First-principles data

We ran r2SCAN with HSE06 band edges on crystalline WZr in contact with Al$_{2}$O$_{3}$, with 4.5 O/nm² at the interface (remark: a learned potential made the glass; doubtful) and found that its φ$_{Bp}$ is 4.674 eV.